Calculated properties

When hexagonal SrFe6Ge6 in #191 is calculated with r²SCAN, the unit cell volume (Z = 1) is 191.5 Å³.
We ran PBE on NiAs-type MoN in P63/mmc and found that its cell volume (Z = 2) is 40.19 Å³.
We ran r2SCAN+rVV10 on orthorhombic TiSeS in #62 and found that its volume of the unit cell is 254.6 Å³, its number of atoms in the cell is 12 and its volume per atom is 21.22 Å³.
When Ca3Pd4Ge2 in C2/m is calculated with r²SCAN, the unit cell volume is 374.6 Å³, the number of atoms in the cell is 18 and the volume per atom is 20.81 Å³.